Simulation summary

## SnSi2O6 [C2, monoclinic]
PET-OMAD-S (machine-learned potential) results
unit cell volume: 255.0 Å³
number of formula units Z: 2

## MgCd2Zn2Se5 [Imm2, orthorhombic]
PBEsol results
unit cell volume: 506.4 Å³
number of formula units Z: 2